Compound	Space group	Method	Result
Li2NiCoO4	Imma	r²SCAN+U	unit cell volume 260.2 Å³; number of atoms in the cell 32
triclinic AgGa7Al8Sb16	P1	DFT-PBEsol	cell volume V (32 atoms) 925.1 Å³
tetragonal Tl2SeBr6	I4/m	r²SCAN+rVV10	unit cell volume 545.6 Å³; number of atoms in the cell 18; volume per atom 30.31 Å³
monoclinic ZnAl2SiN4	Pc	DFT-HSE06	cell volume (Z = 2) 165.4 Å³; volume per atom 10.34 Å³
monoclinic BaPt2As2	C2/m	DFT-r2SCAN	unit cell volume 229.3 Å³; number of formula units Z 2
rhombohedral ZrNb2MoC4	R-3m	DFT-r2SCAN	volume of the unit cell (hexagonal axes) 274.1 Å³; number of formula units Z 3
hexagonal WMo3Se8	P-6m2	r²SCAN+D3(BJ)	volume of the unit cell 245.8 Å³; number of formula units Z 1; volume per atom 20.48 Å³
B2 RuGa	Pm-3m	r²SCAN+rVV10	volume of the unit cell 26.72 Å³; number of formula units Z 1
tetragonal TiTa2Nb2Ru5	P4/mmm	DFT-r2SCAN	cell volume 155.6 Å³; number of formula units Z 1
tetragonal TlPd2O4	I41/a	DFT-r2SCAN	cell volume 336.8 Å³; number of atoms in the cell 28
cubic TaVCo2	Fm-3m	DFT-r2SCAN	unit cell volume (Z = 4) 213.6 Å³
MnRhBi	F-43m	DFT-r2SCAN	cell volume (Z = 4) 245.3 Å³